ZnIn2SnO6 (R3), holes by r²SCAN + SOC -> Seebeck coefficient at 900 K (doping 1e+18 per cm³) 895 μV/K, Seebeck coefficient at 900 K (doping 1e+19 per cm³) 697 μV/K, Seebeck coefficient at 900 K (doping 1e+20 per cm³) 499 μV/K, Seebeck coefficient at 900 K (doping 1e+21 per cm³) 301 μV/K
BiFe₂O₅ (Pbam) by r²SCAN+U -> shear modulus 64 GPa, Young's modulus 161 GPa
X1 phase Y₂SiO₅ by r2SCAN -> rms displacement along one axis at 298 K (Y) 0.067 Å, rms displacement along one axis at 298 K (Si) 0.062 Å, rms displacement along one axis at 298 K (O) 0.084 Å
hexagonal MoSe₂(0001)/rhombohedral KNdS₂(0001) heterojunction by r²SCAN+rVV10 with HSE06 band edges (remark: 4f levels left out) -> valence offset (film less substrate) -0.568 eV, conduction offset (film less substrate) -2.24 eV
a-Te₇₀Ge₂₂Se₈ by r²SCAN with HSE06's shift (remark: a learned potential made the glass) -> refractive index at 1550 nm 4.279
LaIr₃Pd₂ (P6/mmm) by r2SCAN -> states at the Fermi level 0.77 per eV per atom
Th₂Rh₃Sn₅ (Cmc2₁) by PBEsol+DMFT at 600 K with a fixed double counting -> magnetic ions' share of the states at the poorer edge of the gap by DMFT, taken as 0 if there is no gap or a wide band sets it 0.00 %
C (Fd3̄m), carbon-magnesium pair (Cᵢ–Mg_C) by HSE06 (remark: Mg_C–C_i(+1) has rearranged away from the named sites) -> binding energy (positive if they attract) (Mg_C(+1) + C_i(0) → Mg_C–C_i(+1)) 6.64 eV
K11In(PO4)4 (P1) by r²SCAN+rVV10 -> energy of formation -2.36 eV per atom
rutile (TiO₂), substitutional silicon impurity at the oxygen site (SiO) by DD-RSH-CAM -> transition level above valence band (+4/+3) 3.28 eV
PbZrO₃ (Pbam) by r²SCAN+rVV10 -> energy of formation -2.77 eV per atom
TlFeO3 (Pnma) by r²SCAN+U -> energy of formation -1.26 eV per atom
Na₂SiSeO₆ (R3), +2.25% biaxial strain in the (11-20) plane by PET-OMat-S (machine-learned potential) -> energy relative to the unstrained cell 6.111 meV/atom, mean in-plane stress, positive in tension 3.810 GPa
Cu₂InAlS₂Se₂ (P1) by PBEsol+D3(BJ) -> theoretical band gap 0.51 eV
CoScZrO₅ (P2₁/c) by r²SCAN+U -> net moment 0.00 μB per atom
Sc₃RhPd₂Ga₃ (P6̄2m) by r2SCAN -> energy of formation -0.92 eV per atom